Computed values

| compound | space group | functional | result |
|---|---|---|---|
| Y₈Rh₃Pd₂₁ | P6̄m2, no. 187 | r2SCAN | unit-cell volume (32 atoms) 547.5 Å³ |
| InCu₃S₂ | C2/m, no. 12 | r2SCAN+rVV10 | unit-cell volume 415.8 Å³; number of formula units Z 4 |
| CaPbMnO₄ | Aea2, no. 41 | r2SCAN | unit-cell volume (28 atoms) 348.0 Å³ |
| mercury(II) metavanadate (HgV₂O₆) | Amm2, no. 38 | PBEsol | unit-cell volume (Z = 2) 321.0 Å³; volume per atom 17.84 Å³ |
| Pb₅SeTe₄ | R3̄m, no. 166 | r2SCAN+SOC | unit-cell volume (hexagonal axes) 1007 Å³; number of formula units Z 3 |
| HfMoS₃Te | P3m1, no. 156 | r2SCAN+rVV10 | unit-cell volume (6 atoms) 130.3 Å³ |
| HfNb₂C₃ | P3̄m1, no. 164 | SevenNet-l3i5 (machine-learned potential) | unit-cell volume (6 atoms) 70.77 Å³ |
| CdHgBe₃Se₅ | Imm2, no. 44 | PBE | unit-cell volume (20 atoms) 436.4 Å³ |